Calculated properties

At the r2SCAN level, Lu₂S₂O₆ClF (Pm) shows a unit-cell volume of 211.6 Å³ and a number of atoms in the cell of 12.
According to WC, aluminium antimonide (I4̄m2) has a unit-cell volume (Z = 2) of 91.17 Å³.
According to LAK, MoTaW2 (P4/mmm) has a unit-cell volume of 67.68 Å³, a number of formula units Z of 1 and a volume per atom of 16.92 Å³.
At the r2SCAN+rVV10 level, TaTe4I (P-1) shows a unit-cell volume of 392.0 Å³ and a number of formula units Z of 2.
According to r2SCAN+rVV10, 2H-tungsten(IV) telluride (P6₃/mmc) has a unit-cell volume (6 atoms) of 154.1 Å³.
At the PET-MAD-S 1.6 (machine-learned potential) level, Au₂VZr₃ (Cm) (remark: doubtful: it relaxed to a cell whose proportions differ from the given one's by over 8%) shows a unit-cell volume of 232.3 Å³ and a number of formula units Z of 2.
According to r2SCAN, LuGeTeO₆ (P312) has a unit-cell volume (Z = 1) of 110.0 Å³ and a volume per atom of 12.22 Å³.
According to r2SCAN, Mg₅S₄Se (Imm2) has a unit-cell volume of 465.1 Å³ and a number of formula units Z of 2.
According to rigid-ion Morse (force field), MgGeO3 (Cm) has a unit-cell volume (20 atoms) of 217.5 Å³ and a volume per atom of 10.88 Å³.
According to HSE06, Ba₂GeO₆Te (P2₁2₁2₁) has a unit-cell volume (Z = 4) of 727.6 Å³.
According to MACE-MPA-0 (machine-learned potential), Sn₃NiRh₄Sr₂ (P4̄m2) has a unit-cell volume (Z = 1) of 215.3 Å³.
According to rVV10, MoNb₂ZrS₈ (Pmm2) has a unit-cell volume of 245.0 Å³ and a number of formula units Z of 1.